Formula; Symmetry; Theory; Result
LaFeAl9; P63/mmc; r²SCAN; "electrons per atom (filled shells, La 5d) 2.1; band centre from the Fermi level (filled shells, La 5d) -2.85 eV; electrons per atom (filled shells, La 4f) 0.2; band centre from the Fermi level (filled shells, La 4f) -1.18 eV; electrons per atom (filled shells, Fe 3d) 7.3; band centre from the Fermi level (filled shells, Fe 3d) -1.72 eV"
Y₆Ru₅Cu; Cmmm; r²SCAN; "electrons per atom (filled shells, Y 4d) 2.1; band centre from the Fermi level (filled shells, Y 4d) -1.83 eV; electrons per atom (filled shells, Ru 4d) 7.5; band centre from the Fermi level (filled shells, Ru 4d) -1.45 eV; electrons per atom (filled shells, Cu 3d) 9.7; band centre from the Fermi level (filled shells, Cu 3d) -3.06 eV"